DFT results

WBe8Ge7As16 (I-4), (102) surface by r²SCAN (remark: may be polar) -> surface energy 0.92 J/m2
zinc-blende GaBi, (3 3 1) surface plane by r2SCAN+rVV10 -> surface energy 0.63 J/m2
Mn7Pd9 (#139), (1 1 1) surface plane, Mn7Pd9 termination above Mn7Pd9 by r²SCAN -> surface energy 1.62 J/m2
Pr2TiN3 (#15), (1 0 -1) surface plane by r²SCAN -> surface energy 1.16 J/m2
rock-salt MnSe, (2 1 0) surface plane, MnSe termination above MnSe by r²SCAN -> surface energy 0.54 J/m2
EuCuOSe (#129), (1 0 0) surface plane, EuCuOSe termination above EuCuOSe by r²SCAN -> surface energy 0.76 J/m2
simmonsite (Na2LiAlF6), (1 0 -1) surface plane, F termination above F by r²SCAN -> surface energy 0.62 J/m2
La3HfSb5 (P63/mcm), (10-10) surface by r²SCAN -> surface energy 0.57 J/m2
BaMoO3F2 (#2), (1 0 -1) surface plane by r²SCAN -> surface energy 0.35 J/m2
K8Ag8YBi7Cl40 (#2), (0 1 0) surface plane by r²SCAN -> surface energy 0.19 J/m2
CoNi (#51), (1 1 1) surface plane by GGA-PBEsol -> surface energy 2.66 J/m2
Sb2S3 (#166), (0001) surface plane by r2SCAN+rVV10 -> surface energy 0.15 J/m2
MoPt2Si3 (#26), (1 2 1) surface plane by r²SCAN -> surface energy 2.02 J/m2
CsCuZrSe3 (#63), (1 3 0) surface plane by r²SCAN -> surface energy 0.32 J/m2
heideite (FeTi2S4), (0 0 1) surface plane, S termination above Ti by r²SCAN -> surface energy 0.45 J/m2
AgBO2 (Cc), (010) surface by r²SCAN -> surface energy 0.59 J/m2